First-principles data

Q: What does Boltzmann equation in r2SCAN give for Mn5CrO8 (C2/m)?
A: The coherence fraction κ_C/(κ_P + κ_C) at 300 K from r2SCAN BTE calculations is 3.36 % and the mean relative phonon linewidth at 300 K (BTE, r2SCAN) is 1.47 %.

Q: What does Boltzmann equation in r2SCAN+rVV10 give for Ag2ZnSiTe4 (I-42m)?
A: The coherence fraction κ_C/(κ_P + κ_C) at 300 K from r2SCAN BTE calculations is 8.78 %, the ratio of largest to smallest principal lattice thermal conductivity at 300 K from the phonon Boltzmann equation at the r²SCAN level is 1.51, the worst-direction phonon thermal conductivity k_ph at 300 K (Boltzmann transport, r2SCAN) is 0.91 W/(m K), the mean relative phonon linewidth at 300 K (BTE, r2SCAN) is 4.06 % and the average lattice thermal conductivity at 300 K from the Boltzmann transport equation with r2SCAN is 1.22 W/(m K).